Q: What does r²SCAN give for rock-salt magnesium sulfide?
A: The Eg (r2SCAN, 300 K) is 3.17 eV.